Calculated properties

tantalum hafnium carbide (TaHfC<sub>2</sub>) [R3m]; HSE12; density of states N(E) averaged over approximately E<sub>F</sub> ± 0.2 eV 0.325 states/eV per atom; average electron speed at the Fermi level 5.385 10⁵ m/s
Al4GaNP4 [Imm2], +2% uniaxial strain along [001]; DFT-PBEsol; computed smallest direct gap 0.529 eV
NH<sub>4</sub>SCN [P2<sub>1</sub>/c]; r²SCAN+rVV10; per-atom electron population of the occupied C(2p) states 2.1; carbon 2p band centre (filled states only, valence band top at zero) -3.74 eV; per-atom electron population of the occupied H(1s) states 0.5; hydrogen 1s band centre (filled states only, valence band top at zero) -8.07 eV; per-atom electron population of the occupied N(2p) states 4.0; nitrogen 2p band centre (filled states only, valence band top at zero) -5.77 eV
SrNiAl4Si2 [P4/mmm]; DFT (r2SCAN); unscreened Drude plasma frequency ħω_p 3.50 eV; minimum Drude plasma frequency over polarization directions 3.12 eV; lowest plasmon energy 15.21 eV; solar absorptance of an opaque sample 48 %; luminous transmittance T<sub>lum</sub> for a 10 nm thin film 18 %; width of the photon-energy range with hyperbolic dispersion 0.00 eV
BeSiP<sub>2</sub> [I-42d], H interstitial defect (H<sub>i</sub>); DD-RSH-CAM; (+1/-1) CTL above the VBM 1.39 eV; (+1/-1) CTL below the CBM 0.55 eV
Ni-Al compound Ni<sub>2</sub>Al [I4/mmm]; MACE-MPA-0 (machine-learned potential); lowest zone-center optical phonon frequency (negative if imaginary) 176.4 cm^-1
SrCd3Al2 [P6/mmm], on the lattice of SrAg3Al2; PBEsol+D3(BJ); density of states N(E) averaged over approximately E<sub>F</sub> ± 0.2 eV 0.282 states/eV per atom
strontium calcium iodide (SrCaI<sub>4</sub>) [P2/c]; r²SCAN+rVV10; crystal density 4.07 g/cm3; energy relative to the most stable decomposition products 33 meV per atom; cohesive energy E<sub>c</sub> 3.53 eV per atom
palladium platinum antimonide (Pd<sub>5</sub>Pt<sub>6</sub>Sb) [Immm]; DFT (r2SCAN); plasma frequency ω<sub>p</sub> 4.02 eV; RMS Fermi velocity 2.81 ×10⁵ m/s; figure of merit ρ<sub>0λ</sub> 9.83 ×10⁻¹⁶ Ω m²; plasma frequency along the direction where it is lowest 3.72 eV; maximum plasma frequency 4.29 eV; ρλ along the most favorable axis 8.88 ×10⁻¹⁶ Ω m²
Hf-Mn-Cu-Zn compound HfMn<sub>3</sub>CuZn [R3m]; DFT (r2SCAN); computed band-gap energy 0.0 eV
Zr-Nb-W-Al compound ZrNbWAl<sub>9</sub> [Fmm2]; DFT (r2SCAN); cell volume per atom 16 Å³/atom
strontium tantalum vanadium oxide (Sr<sub>4</sub>Ta<sub>3</sub>VO<sub>12</sub>) [Im-3m]; r²SCAN+U; PDOS(E<sub>F</sub>) of strontium 4d orbitals per eV per atom of Sr 0.031; PDOS(E<sub>F</sub>) of tantalum 5d orbitals per eV per atom of Ta 0.64; PDOS(E<sub>F</sub>) of vanadium 3d orbitals per eV per atom of V 0.087; PDOS(E<sub>F</sub>) of oxygen 2p orbitals per eV per atom of O 0.032
Zr4AsP2 [Cmcm]; DFT (r2SCAN); PDOS(E<sub>F</sub>) of zirconium 4d orbitals per eV per atom of Zr 0.86; PDOS(E<sub>F</sub>) of arsenic 4s orbitals per eV per atom of As 0.011; PDOS(E<sub>F</sub>) of arsenic 4p orbitals per eV per atom of As 0.092; PDOS(E<sub>F</sub>) of phosphorus 3p orbitals per eV per atom of P 0.10
InP (110) on top of LaSF (001); r²SCAN+rVV10; interface separation energy 0.760 J m⁻²; shortest nearest-neighbour distance across the interface 2.66 Å; interface dipole (ID) 0.303 eV
vanadium gallium carbide (V<sub>4</sub>GaC<sub>3</sub>) [P6<sub>3</sub>/mmc]; DFT (r2SCAN); cell volume per atom 10 Å³/atom
Cd in place of Al or Ga at the interface of Al0.25Ga0.75N on GaN(0001), 2.85×10¹⁴ per cm²; DFT (r2SCAN); interfacial segregation energy relative to bulk GaN -0.02 eV; interfacial segregation energy relative to bulk Al<sub>0.25</sub>Ga<sub>0.75</sub>N -0.01 eV; partitioning energy (bulk Al<sub>0.25</sub>Ga<sub>0.75</sub>N minus bulk GaN) -0.01 eV
NiPSe<sub>3</sub> (nickel phosphorus triselenide) [C2/m], (001) surface plane, outermost layer 3 Se, subsurface P, from the bulk band edges; hybrid DFT (HSE06); CBM depth below vacuum 3.8 eV
rubidium gold selenide (Rb<sub>10</sub>Au<sub>4</sub>Se) [R-3m]; DFT (r2SCAN); saturation magnetization 0.042 T; spin polarization ratio at the Fermi level -47 %
zirconium tantalum carbide (ZrTa<sub>2</sub>C) [P6<sub>3</sub>/mmc]; hybrid DFT (HSE06); cell volume per atom 16 Å³/atom
cadmium mercury zinc sulfide (CdHg<sub>2</sub>Zn<sub>2</sub>S<sub>5</sub>) [I-4m2]; DFT-PBEsol; m<sub>e</sub>* 0.08 m_0
RbAlP2Se7 [C2]; r²SCAN+SOC; spin splitting ΔE<sub>VB</sub> 5 meV; valence-band spin-splitting constant 0.21 eV Å; spin-splitting energy ΔE (CB) 14 meV; SOC-induced spin-splitting parameter α (conduction band) 0.32 eV Å
Fr<sub>2</sub>O<sub>2</sub> (francium peroxide) [Immm]; r²SCAN+rVV10; mean Bader atomic volume of francium 38.7 Å3; mean Bader atomic volume of oxygen 15.6 Å3
potassium strontium cadmium selenide (K<sub>2</sub>SrCd<sub>2</sub>Se<sub>4</sub>) [C2/m]; r²SCAN+rVV10; hole effective mass along c 0.37 m_0; effective hole mass parallel to b 3.1 m_0; effective mass of holes normal to the (100) plane 33 m_0
sodium chromium bromide (Na<sub>3</sub>CrBr<sub>6</sub>) [P-31c], same cell size and shape as Na<sub>3</sub>CrCl<sub>6</sub>; PBE0; magnetization M 0.3 Bohr magnetons per atom
Fe-Pt compound Fe<sub>2</sub>Pt [I4<sub>1</sub>/amd], (001) surface plane; DFT (r2SCAN); vacuum work function 4.6 eV
Sc-Rh-Pd-Ga compound Sc<sub>3</sub>Rh<sub>2</sub>PdGa<sub>3</sub> [P-62m]; DFT (r2SCAN); reflectance at a wavelength of 450 nm 51 %; reflectance at a wavelength of 550 nm 52 %; reflectance at a wavelength of 633 nm 49 %; reflectance at a wavelength of 650 nm 49 %
CaCdAsH [P6<sub>3</sub>mc], uniaxial strain ε = +1% along [11-20]; GAM (remark: doubtful); one-third of the trace of the high-frequency dielectric tensor 9.296; zero-frequency electronic refractive index (directional average) 3.049
yttrium bismuth selenide (YBiSe<sub>3</sub>) [P2<sub>1</sub>/m]; r²SCAN+rVV10 and r²SCAN; Fröhlich electron-phonon coupling parameter for holes 1.88; polaron binding energy for holes 40 meV
thallium silver cadmium fluoride (Tl<sub>2</sub>Ag<sub>2</sub>CdF<sub>6</sub>) [C2/m]; r²SCAN shifted to the HSE06 gap; zero-frequency electronic refractive index 1.87; high-frequency dielectric constant ε<sub>∞</sub> 3.48; index of refraction at 589 nm 1.92; long-wavelength birefringence 0.130; birefringence at 589 nm 0.150; ν<sub>d</sub> 21
Fe<sub>4</sub>SnC<sub>2</sub>Se [P-6m2]; rMS-RPBEl; density of states N(E) averaged over approximately E<sub>F</sub> ± 0.2 eV 0.679 states/eV per atom; near-E<sub>F</sub> spin polarization -44.96 %; maximum local spin moment 1.756 μ_B
Au-Ag-In compound Au<sub>4</sub>AgIn [C2/m], uniaxial strain ε = -0.8% along [001]; PET-OMAD-S (machine-learned potential); lowest zone-center optical phonon frequency (negative if imaginary) 55.98 cm^-1
yttrium chromium oxide (Y<sub>2</sub>Cr<sub>2</sub>O<sub>7</sub>) [I4<sub>1</sub>/a]; r²SCAN+U shifted to the HSE06 gap; zero-frequency electronic refractive index 2.46; high-frequency dielectric constant ε<sub>∞</sub> 6.06; index of refraction at 589 nm 2.89; long-wavelength birefringence 0.002; birefringence at 589 nm 0.015; direct absorption onset at α = 1 μm⁻¹ 2.27 eV